Simulation summary

BaSr₇In₄O₁₂Cl₄ (space group Cm, No. 8)
functional: r²SCAN+rVV10
rigidity modulus: 39 GPa
elastic modulus: 102 GPa

BaNiGe (space group Pnma)
functional: r²SCAN+rVV10
rigidity modulus: 23 GPa
elastic modulus: 60 GPa

Y4Sc3S8 (space group C2/m)
functional: r²SCAN
rigidity modulus: 56.2 GPa
elastic modulus: 138 GPa
Poisson's ratio: 0.23
mass density: 3.97 g/cc
bulk modulus B: 85.6 GPa
universal anisotropy: 0.72

Ba₄LaS₅ (space group I4/m, No. 87)
functional: r²SCAN+rVV10
rigidity modulus: 29.6 GPa
elastic modulus: 74.9 GPa
Poisson's ratio: 0.26
mass density: 4.59 g/cc
bulk modulus B: 53.1 GPa
universal anisotropy: 1.2

Er2RuIn (space group P4/mmm)
functional: r²SCAN
rigidity modulus: 43.5 GPa
elastic modulus: 112 GPa
Poisson's ratio: 0.28
mass density: 10.3 g/cc
bulk modulus B: 84.5 GPa
universal anisotropy: 0.98

CoNiPdPt (space group I-4m2, No. 119)
functional: r²SCAN
rigidity modulus: 83.5 GPa
elastic modulus: 221 GPa
Poisson's ratio: 0.32
mass density: 13.2 g/cc
bulk modulus B: 206 GPa
universal anisotropy: 0.97

Cs3Cu20Te13 (space group Fm-3)
functional: r²SCAN
rigidity modulus: 17.8 GPa
elastic modulus: 48.2 GPa
Poisson's ratio: 0.35
mass density: 6.78 g/cc
bulk modulus B: 54.0 GPa
universal anisotropy: 0.95

Cs₃Rb₂TlBr₆ (space group C2/m, No. 12)
functional: r²SCAN+rVV10
rigidity modulus: 6.3 GPa
elastic modulus: 16.7 GPa
Poisson's ratio: 0.32
mass density: 4.07 g/cc
bulk modulus B: 15.7 GPa
universal anisotropy: 6.0